Calculated properties

Calculations on AgPtSe2 (space group Fd-3m) with r2SCAN+rVV10 yield a heat of formation of -0.19 eV/atom. With r2SCAN meta-GGA, we obtain for Zr3VN4 (space group Pmm2) a heat of formation of -1.62 eV/atom. With OFR2, we obtain for D019 Ni3Sn a heat of formation of -0.16 eV/atom. In experiments on Ni3Sn (P63/mmc), the formation enthalpy is -97.3 kJ/mol (298 K). Calculations on ordered LaZr0.5Ti0.5Si0.5Ge0.5 (space group P222) (superlattice, 2/2 stacking) with r2SCAN meta-GGA yield a heat of formation of -0.67 eV/atom.